compound; symmetry; case; method; result
CePuH₂Cl₄; P-6m2; -; r2SCAN+rVV10; "mean Bader charge on cerium atoms 1.96 e; mean Bader charge on plutonium atoms 1.93 e; mean Bader charge on hydrogen atoms -0.57 e; mean Bader charge on chlorine atoms -0.69 e"
Sr₅W₂N₇; P-1; -; DFT (r2SCAN); "E above hull 0.0 meV atom⁻¹; E_coh 5.33 eV/atom; density ρ 5.94 g/cm^3; formation energy with SOC -1.153 eV/atom"
InAsTe3; P21/m; -; HSE06 + spin-orbit coupling; "intrinsic conductivity normalised by the relaxation time τ at room temperature 0.41 ×10¹⁸ per Ω m s; intrinsic conductivity normalised by the relaxation time τ at 600 K 2.6 ×10¹⁸ per Ω m s; intrinsic conductivity normalised by the relaxation time τ at 900 K 6.3 ×10¹⁸ per Ω m s"
MnRh5Ga4; P4/mmm; -; DFT (r2SCAN); "bare plasma frequency ωpl 4.12 eV; vF,rms 6.89 ×10⁵ m/s; ρ0λ product 22.1 ×10⁻¹⁶ Ω m²; lowest plasma frequency ωp 3.49 eV; plasma frequency along the direction where it is highest 4.40 eV; best-axis ρλ 19.6 ×10⁻¹⁶ Ω m²"
MnInBr3; Pnma; -; r2SCAN+U+rVV10 and PBEsol+U; "electronic dielectric constant 5.36; lattice contribution to the permittivity ε_latt 16.5; refractive index n 2.31; optical birefringence 0.050; reflectance in the transparent region below the gap 0.157; electronic polarizability 20.0 Å³ per formula unit"
Y₄C₇; P2₁/c; -; r2SCAN + spin-orbit coupling; r2SCAN+SOC band gap 0.84 eV
Ba2Cu2CmNbO8; P4/mmm; -; DFT (r2SCAN); "size of the spin moment per copper atom with spin-orbit interaction included 0.50 μB; magnitude of the Cm spin magnetic moment with spin-orbit coupling 6.31 μB"
ZnGa2O4; Cmcm; -; HISS; lowest zone-center optical phonon frequency (negative if imaginary) -40.70 1/cm
ZnInAlTe₄; I-4; T/K = 300; r2SCAN+rVV10; "cubic anharmonic force as a percentage of the harmonic force at classical thermal displacements 19; % of heat-carrying phonon scattering from 4ph processes 9; percentage contribution of tunneling to thermal conductivity 1"
MgPb₂SSe₂; Cmc2₁; -; DFT (PBEsol); "vt (polycrystal) 1.782 km s⁻¹; elastic Debye temperature θD 198.8 K"
BaMg3(CO3)4; R32; -; DFT (r2SCAN); hole effective mass in the ab plane 8.7 m_0
Cd₆HgS₆Se; R3m; -; DFT (r2SCAN); calculated VBM–CBM gap 0.78 eV